{"compound": "RuO5As", "space_group": "P4/n", "method": "DFT-r2SCAN", "total magnetic moment [μB/formula unit]": 0.00}
{"compound": "ScSe2S", "space_group": "Cmcm", "method": "optB86b-vdW", "total spin moment [μB/formula unit]": 0.00}
{"compound": "zirconium niobium carbide (ZrNbC2)", "space_group": "P63/mmc", "method": "DFT-r2SCAN", "magnetic moment per formula unit [μB]": 0.00}
{"compound": "Mn3Sb2Te", "space_group": "Cmcm", "method": "DFT-r2SCAN", "magnetic moment [μB/formula unit]": 12.28}
{"compound": "AgI", "space_group": "F-43m", "method": "DFT-r2SCAN", "net moment per formula unit [μB]": 0.00}
{"compound": "NaLaO2", "space_group": "I41/amd", "method": "DFT-r2SCAN", "total spin moment [μB per formula unit]": 0.00}
{"compound": "tin oxide (SnO2)", "space_group": "P-31m", "method": "r²SCAN+rVV10", "net magnetic moment [μB per formula unit]": 0.00}
{"compound": "nickel rhodium oxide (NiRhO4)", "space_group": "I41md", "method": "r²SCAN+U", "magnetic moment [μB/formula unit]": 0.77}
{"compound": "W-Co compound WCo2", "space_group": "Immm", "method": "DFT-PBEsol", "remark": "another spin order may be lower", "total spin moment per formula unit [μB]": 0.82}
{"compound": "FrCrSe2", "space_group": "R-3m", "method": "PBEsol+SOC", "remark": "another spin order may be lower", "magnetic moment [μB per formula unit]": 3.00}
{"compound": "Zr-Co-Sn compound ZrCo2Sn", "space_group": "I4/mmm", "method": "DFT (LDA)", "remark": "another spin order may be lower", "net moment [μB/formula unit]": 1.58}
{"compound": "NiSeO4", "space_group": "Cmcm", "method": "r²SCAN+U", "net moment [μB/formula unit]": 0.00}
{"compound": "MgSc3B4H", "space_group": "P3m1", "method": "DFT-r2SCAN", "remark": "the magnetic order is undecided", "total spin moment per formula unit [μB]": 0.00}
{"compound": "Mn2CrTeS2", "space_group": "Ibam", "method": "DFT-r2SCAN", "total magnetization per formula unit [μB]": 0.00}
{"compound": "K3OCl", "space_group": "Pnma", "method": "r²SCAN+rVV10", "net moment per formula unit [μB]": 0.00}
{"compound": "K2ZrAs2O6", "space_group": "R-3m", "method": "DFT-r2SCAN", "magnetic moment [μB per formula unit]": 0.00}
{"compound": "yttrium magnesium hafnium oxide (Y2MgHf6O16)", "space_group": "R-3", "method": "DFT-r2SCAN", "magnetic moment [μB/formula unit]": 0.00}
{"compound": "Nb-Rh-Co compound Nb3Rh3Co2", "space_group": "Pbam", "method": "DFT-PBE", "remark": "another spin order may be lower", "magnetic moment [μB per formula unit]": 0.83}
{"compound": "Er2CCl2", "space_group": "P-3m1", "method": "r²SCAN+D3(BJ)", "remark": "another spin order may be lower", "magnetic moment [μB/formula unit]": 6.0}
{"compound": "Hf-V-Mn compound Hf3VMn8", "space_group": "P3m1", "method": "DFT-r2SCAN", "net magnetic moment [μB per formula unit]": 0.00}
{"compound": "CaC2As2", "space_group": "Pm", "method": "DFT-r2SCAN", "net moment [μB/formula unit]": 0.00}
{"compound": "Bi4O5Se", "space_group": "P2/c", "method": "r²SCAN+rVV10", "net magnetic moment [μB per formula unit]": 0.00}
{"compound": "strontium lanthanum rhenium oxide (SrLa2Re4O12)", "space_group": "Pmm2", "method": "DFT-HSE06", "total magnetic moment per formula unit [μB]": 12.00}
{"compound": "Fe2Pt3Co3", "space_group": "P4mm", "method": "DFT-PBEsol", "remark": "another spin order may be lower", "total magnetic moment per formula unit [μB]": 11.59}
{"compound": "UAsTe", "space_group": "P4/nmm", "method": "DFT (LDA)", "magnetic moment [μB per formula unit]": 2.17}
{"compound": "Ti4ScLuLi8Te13", "space_group": "P3m1", "method": "DFT-r2SCAN", "remark": "the magnetic order is undecided", "magnetic moment [μB/formula unit]": 2.19}
{"compound": "VNi7", "space_group": "Fm-3m", "method": "DFT-PBEsol", "total spin moment per formula unit [μB]": 1.24}
{"compound": "Pd-Cu-In compound Pd5Cu2In", "space_group": "P4/mmm", "method": "DFT-r2SCAN", "net magnetic moment [μB per formula unit]": 0.00}
{"compound": "CsCl-type RuHf", "method": "DFT-r2SCAN", "total magnetic moment [μB per formula unit]": 0.00}
{"compound": "potassium manganese rhenium fluoride (K2MnReF12)", "space_group": "R-3m", "method": "DFT-PBEsol", "remark": "another spin order may be lower", "net moment [μB/formula unit]": 4.0}
{"compound": "Ac3Rb2AsS4", "space_group": "R-3m", "method": "r²SCAN+rVV10", "magnetic moment [μB per formula unit]": 0.00}
{"compound": "tetragonal perovskite CrKF3", "method": "DFT-r2SCAN", "remark": "other calculations of this phase find no net moment", "net magnetic moment [μB per formula unit]": 4.0}